Simulation summary

According to PBEsol, ZrZn (space group P4/mmm, No. 123) (remark: doubtful) has an electron-phonon coupling constant λ of 0.107 and an electrons' mean free path at 300 K of 16.09 nm. At the r2SCAN level, La2RhPd (space group Amm2, No. 38) shows an electron-phonon coupling constant λ of 0.512 and an electrons' mean free path at 300 K of 4.912 nm. At the r2SCAN level, ZrTi3Zn4 (space group P4mm, No. 99) (remark: doubtful) shows an electron-phonon coupling constant λ of 0.717. At the r2SCAN level, HfTa3Si2 (space group Fmm2, No. 42) shows an electron-phonon coupling constant λ of 0.436 and an electrons' mean free path at 300 K of 4.468 nm. At the r2SCAN level, Sc3AlO (space group Pm-3m, No. 221) shows an electron-phonon coupling constant λ of 0.406 and an electrons' mean free path at 300 K of 4.546 nm.